When the −1 charge state of NV in diamond at a lattice strain of (−0.8, −0.8, −0.4)% is calculated with r2SCAN with broken-symmetry determinants, the energy of the spin-zero state above the triplet is 0.30 eV.